DFT results

Compound, Space group, Case, Method, Result, experiment
TaAuCo, "P63/mmc, no. 194", -, GGA-PBEsol, lowest optical phonon at the zone centre (negative if imaginary) -59.30 cm⁻¹, -
In2Al5As5P2, "R3m, no. 160", -, PET-MAD-S 1.6 (machine-learned potential), lowest optical phonon at the zone centre (negative if imaginary) 31.75 cm⁻¹; mean lattice thermal conductivity at 300 K 24.91 W/(m K); lattice thermal conductivity across the c axis at 300 K 30.09 W/(m K); lattice thermal conductivity along the c axis at 300 K 14.53 W/(m K); mean lattice thermal conductivity at 300 K with a single isotope of each element 24.93 W/(m K), -
KNbO3, Amm2, "+1.6% biaxial strain in the (010) plane, other dimensions held", GGA-PBEsol, lowest optical phonon at the zone centre (negative if imaginary) -171.4 cm⁻¹; mean electronic relative permittivity 5.415; long-wavelength refractive index (mean over directions) 2.327, "unstrained KNbO3 (Amm2): electronic permittivity = 4.69, refractive index = 2.2 (single crystal, at 633 nm)"
MgCdHg3S5, R3m, -, GGA-PBEsol, lowest optical phonon at the zone centre (negative if imaginary) 19.89 cm⁻¹, -
ordered Eu5Mg0.5Cd0.5, "I4/mmm, no. 139", -, r²SCAN, lowest optical phonon at the zone centre (negative if imaginary) -27.82 cm⁻¹, -
ZrV2C2, "Immm, no. 71", on the lattice of TiV2C2, r²SCAN, lowest optical phonon at the zone centre (negative if imaginary) 193.4 cm⁻¹, -
W2ZnO4, "Fd-3m, no. 227", -, GGA-PBEsol, lowest optical phonon at the zone centre (negative if imaginary) -343.6 cm⁻¹, -
NaAgF6, "R-3, no. 148", +1% uniaxial strain along [1-100], r²SCAN, lowest optical phonon at the zone centre (negative if imaginary) 91.90 cm⁻¹; mean electronic relative permittivity 2.708; long-wavelength refractive index (mean over directions) 1.645, -